InSnF6 in R-3; r²SCAN, from the Fermi surface; average plasma frequency 2.67 eV